{"formula": "NpAgCsS3", "sg": "Cmcm", "xc": "r²SCAN+rVV10", "net magnetic moment [μB per formula unit]": 3.0}
{"formula": "PaAmO4", "sg": "P4/mmm", "xc": "r²SCAN", "net magnetic moment [μB per formula unit]": 0.00}